First-principles data

r²SCAN predicts that Pt$_3$Ga in P4/mbm, #127 has an absorption of a small sphere in water (400 to 700 nm) of 10 μm²/μm³ and an absorption of a small sphere in water (700 to 1350 nm) of 4.0 μm²/μm³.
r²SCAN predicts that Li$_2$ZrSnSe$_4$ in P2/m, #10 has an absorption of a small sphere in water (400 to 700 nm) of 9.1 μm²/μm³ and an absorption of a small sphere in water (700 to 1350 nm) of 1.8 μm²/μm³.
r²SCAN gives NiZnGe in F$\bar{4}$3m, #216 an absorption of a small sphere in water (400 to 700 nm) of 21 μm²/μm³ and an absorption of a small sphere in water (700 to 1350 nm) of 3.1 μm²/μm³.
r²SCAN predicts that platinum monogermanide (PtGe) in C2/m, #12 has an absorption of a small sphere in water (400 to 700 nm) of 15 μm²/μm³ and an absorption of a small sphere in water (700 to 1350 nm) of 4.6 μm²/μm³.
r²SCAN gives Tc$_3$Pd in P6$_3$/mmc, #194 an absorption of a small sphere in water (400 to 700 nm) of 5.6 μm²/μm³ and an absorption of a small sphere in water (700 to 1350 nm) of 2.5 μm²/μm³.
r²SCAN predicts that Zr$_2$VMo$_3$ in R$\bar{3}$m, #166 has an absorption of a small sphere in water (400 to 700 nm) of 9.5 μm²/μm³ and an absorption of a small sphere in water (700 to 1350 nm) of 2.9 μm²/μm³.
r²SCAN gives BaTiPt in P4/nmm, #129 an absorption of a small sphere in water (400 to 700 nm) of 19 μm²/μm³ and an absorption of a small sphere in water (700 to 1350 nm) of 6.5 μm²/μm³.
r²SCAN predicts that CaAuAl in P$\bar{6}$2m, #189 has an absorption of a small sphere in water (400 to 700 nm) of 24 μm²/μm³ and an absorption of a small sphere in water (700 to 1350 nm) of 6.8 μm²/μm³.
r²SCAN predicts that LaPd$_3$Ga in Imma, #74 has an absorption of a small sphere in water (400 to 700 nm) of 18 μm²/μm³ and an absorption of a small sphere in water (700 to 1350 nm) of 5.6 μm²/μm³.
r²SCAN gives Ti2NbNi2Zn2 in R-3m an absorption of a small sphere in water (400 to 700 nm) of 13 μm²/μm³ and an absorption of a small sphere in water (700 to 1350 nm) of 5.1 μm²/μm³.
r²SCAN gives CaLaPd$_5$P$_2$ in P4/mmm, #123 an absorption of a small sphere in water (400 to 700 nm) of 20 μm²/μm³ and an absorption of a small sphere in water (700 to 1350 nm) of 4.4 μm²/μm³.
r²SCAN predicts that BaSr$_2$Al$_5$ in P6$_3$/mmc, #194 has an absorption of a small sphere in water (400 to 700 nm) of 17 μm²/μm³ and an absorption of a small sphere in water (700 to 1350 nm) of 5.9 μm²/μm³.
r²SCAN gives SrLa3Al8 in P3m1 an absorption of a small sphere in water (400 to 700 nm) of 13 μm²/μm³ and an absorption of a small sphere in water (700 to 1350 nm) of 4.4 μm²/μm³.
r²SCAN predicts that Ba$_3$Pt$_7$Sn$_2$ in R$\bar{3}$m, #166 has an absorption of a small sphere in water (400 to 700 nm) of 20 μm²/μm³ and an absorption of a small sphere in water (700 to 1350 nm) of 4.5 μm²/μm³.
r²SCAN predicts that ScMgB$_4$ in P6/mmm, #191 has an absorption of a small sphere in water (400 to 700 nm) of 17 μm²/μm³ and an absorption of a small sphere in water (700 to 1350 nm) of 13 μm²/μm³.
r²SCAN predicts that Y$_2$AgAu$_3$ in P$\bar{3}$m1, #164 has an absorption of a small sphere in water (400 to 700 nm) of 32 μm²/μm³ and an absorption of a small sphere in water (700 to 1350 nm) of 4.9 μm²/μm³.